Computed values

tetragonal ILaO [P4/nmm] was studied in rev-vdW-DF2, where its cell volume (Z = 2) equals 156.6 Å³ and its volume per atom equals 26.10 Å³.
Within r²SCAN+rVV10, Ge6Se5S [Imm2] is found to have a cell volume of 563.5 Å³, a number of atoms in the cell of 24 and a volume per atom of 23.48 Å³.
cubic C3Y4 [I-43d] was studied in r²SCAN, where its cell volume (28 atoms) equals 488.6 Å³.
tetragonal C4Ti4V [I4/m] was studied in HSE, where its cell volume (Z = 2) equals 194.6 Å³.
Within GGA-PBEsol, tetragonal AuK5O2Pt [P4/mmm] is found to have a cell volume of 252.1 Å³ and a number of formula units Z of 1.
Within GGA-PBEsol, cubic Br6K2SbTl [Fm-3m] is found to have a cell volume of 1556 Å³ and a number of atoms in the cell of 40.
tetragonal F4GdLi [I41/a] was studied in r²SCAN+D4, where its cell volume equals 295.2 Å³ and its number of formula units Z equals 4.
tetragonal AuCuNi2 [I-4m2] was studied in GGA-PBEsol, where its cell volume (Z = 2) equals 98.16 Å³.
Within GGA-PBEsol, monoclinic CuNi3Pt2 [C2/m] is found to have a cell volume (12 atoms) of 148.0 Å³.
rhombohedral Hf2IrMn3 [R-3m] was studied in optPBE-vdW (remark: not the ground state; doubtful), where its cell volume (hexagonal axes) equals 271.9 Å³ and its number of formula units Z equals 3.
Within r²SCAN, rhombohedral F6SeSr [R-3m] is found to have a cell volume (hexagonal axes, 24 atoms) of 323.3 Å³.
rhombohedral AlCdIn3O8Zn [R3m] was studied in r²SCAN+rVV10, where its cell volume (hexagonal axes) equals 518.4 Å³ and its number of formula units Z equals 3.
Within HSE, monoclinic O5Sb2Sr2 [C2/m] is found to have a cell volume of 330.8 Å³, a number of atoms in the cell of 18 and a volume per atom of 18.38 Å³.
Within r²SCAN+rVV10, orthorhombic ClRhTe [Pmmn] is found to have a cell volume (6 atoms) of 139.5 Å³ and a volume per atom of 23.25 Å³.
Within HSE12s, tetragonal Br5Cs2Sc [P4/mmm] is found to have a cell volume (Z = 1) of 334.0 Å³.
Within PET-OMat-S (machine-learned potential), rhombohedral C3Pb2Si3Sn2 [R3m] is found to have a cell volume (hexagonal axes) of 559.0 Å³, a number of atoms in the cell of 30 and a volume per atom of 18.63 Å³.
Within AM05, Ta2WCo [Fm-3m] is found to have a cell volume of 243.8 Å³ and a number of atoms in the cell of 16.
orthorhombic MoSi6W2 [C222] was studied in PET-OMAD-S (machine-learned potential), where its cell volume equals 239.1 Å³ and its number of formula units Z equals 2.
Within MS2, tetragonal Ni3PdSi2 [P4mm] is found to have a cell volume of 70.79 Å³ and a number of atoms in the cell of 6.
monoclinic Ge2O8SiSn [C2] was studied in GGA-PBEsol, where its cell volume equals 366.9 Å³ and its number of formula units Z equals 2.
Within r²SCAN, Sr2Pd4AuSb3 [P-4m2] is found to have a cell volume of 228.2 Å³, a number of formula units Z of 1 and a volume per atom of 22.82 Å³.
Within r²SCAN+rVV10, tetragonal S4SnZn2 [I-4] is found to have a cell volume (14 atoms) of 306.9 Å³.
tetragonal O3SbTi [P4mm] was studied in rev-vdW-DF2 (remark: not the ground state), where its cell volume (5 atoms) equals 65.62 Å³ and its volume per atom equals 13.12 Å³.
Within r²SCAN+U, triclinic O24P6V4Zn3 [P-1] is found to have a cell volume of 407.4 Å³ and a number of atoms in the cell of 37.
monoclinic Au2CuSn3 [C2/m] was studied in r²SCAN, where its cell volume equals 515.9 Å³ and its number of atoms in the cell equals 24.
tetragonal AuRh2Zr [P4/mmm] was studied in r²SCAN, where its cell volume (Z = 1) equals 63.88 Å³.
trigonal Se was studied in GGA-PBE (remark: doubtful), where its cell volume equals 88.91 Å³, its number of atoms in the cell equals 3 and its volume per atom equals 29.64 Å³.
Within optB88-vdW, orthorhombic CsErSe3Zn [Cmcm] is found to have a cell volume of 710.2 Å³, a number of atoms in the cell of 24 and a volume per atom of 29.59 Å³.
Within r²SCAN, Y3Fe [Cmcm] is found to have a cell volume of 436.2 Å³, a number of formula units Z of 4 and a volume per atom of 27.26 Å³.
Mg3[BPO4(OH)3]2·6H2O [P-1] was studied in r²SCAN+rVV10, where its cell volume (45 atoms) equals 361.3 Å³ and its volume per atom equals 8.030 Å³.
trigonal BiSbTe2 [P3m1] was studied in PBE+D3(BJ), where its cell volume equals 388.2 Å³ and its number of atoms in the cell equals 12.
Within MACE-MPA-0 (machine-learned potential), CuAu-I-type GaSb0.5As0.5 is found to have a cell volume of 106.9 Å³, a number of atoms in the cell of 4 and a volume per atom of 26.72 Å³.